First-principles data

A (110)-oriented surface of TaFe (space group Pm-3m) (8.6-Å-thick slab) was studied in DFT-r2SCAN (remark: doubtful), where its orbital moment of the most magnetic element equals 0.031 μB.